Simulation summary

Q: What does HSE06 + SOC give for electrons in the conduction band of Cu2HfTe3 (copper hafnium telluride) in #12?
A: The S at carrier concentration 1e+18 cm⁻³ and T = 300 K is -510 μV K⁻¹, the S at carrier concentration 1e+19 cm⁻³ and T = 300 K is -312 μV K⁻¹ and the S at carrier concentration 1e+20 cm⁻³ and T = 300 K is -128 μV K⁻¹.

Q: What does HSE06 give for a (10-10)-oriented film of Sr-Ca-Ag compound Sr2CaAg6 (thickness ≈ 7 Å, indexed as {11-20} in the underlying hexagonal cell, Cu substituted for the outermost Ag) (remark: doubtful: the k-mesh, or the interpolation on it, may be too coarse)?
A: The electron work function is 3.09 eV.

Task: estimate the r2SCAN result for LaSiBO5 in P3121.
Answer: principal component of the electric field gradient at the lanthanum site -21.5 ×10²¹ V/m², asymmetry parameter of the electric field gradient at La 0.01, La quadrupolar coupling magnitude 107 MHz, highest ν_NQR(La) 23.0 MHz, principal component of the electric field gradient at the silicon site 3.94 ×10²¹ V/m² and asymmetry parameter of the electric field gradient at Si 0.96

Task: estimate the r²SCAN+D3(BJ) result for C14H20AgF12N2O2 in #13.
Answer: formation energy per atom -0.72 eV atom⁻¹

Q: What does r2SCAN give for La2AlRhO6 (lanthanum aluminum rhodium oxide) in #225?
A: The stiffness matrix element C11 is 399 GPa, the stiffness matrix element C12 is 113 GPa and the stiffness matrix element C44 is 73.6 GPa.

Q: What does r²SCAN+rVV10 give for β-Hg(IO3)2?
A: The Pugh ratio (K/G) is 2.53, the P-wave velocity V_P is 3.32 km s⁻¹, the transverse wave speed c_T is 1.69 km s⁻¹, the average sound speed v_avg is 1.89 km s⁻¹, the Debye characteristic temperature is 226 K and the glass limit of κ_lat is 0.60 W/m-K.

Q: What does r2SCAN give for Zr6C3O2 in #12?
A: The critical temperature for superconductivity with Coulomb parameter μ* = 0.10 is 0.66 K and the critical temperature for superconductivity with Coulomb parameter μ* = 0.16 is 0.00 K.

Q: What does r2SCAN give for the V-Pd-Pt compound VPd2Pt in #123?
A: The nearest-neighbour Pd–Pd distance is 2.73 Å and the closest V–Pt contact distance is 2.73 Å.

Q: What does LDA give for the (100) surface of ZrNb2N in P4/nmm (4.9 Å film) (remark: doubtful: it includes the strain energy of another functional's geometry)?
A: The surface energy σ is 2.59 J/m2.

Q: What does r2SCAN give for CrV2Te3Se in #8?
A: The average Bader charge of Cr is 1.02 e, the average Bader charge of V is 1.18 e, the average Bader charge of Te is -0.78 e and the average Bader charge of Se is -1.06 e.

Task: estimate the SevenNet-l3i5 (machine-learned potential) result for Hf3WO8 (hafnium tungsten oxide) in #71 (in the unit cell of Ir3WO8) (remark: without LO-TO splitting).
Answer: highest Γ-point phonon frequency 900 cm^-1

Task: estimate the r²SCAN+U result for AuHfTiO5 (gold hafnium titanium oxide) in #14.
Answer: cell volume per atom 12.6 Å³ per atom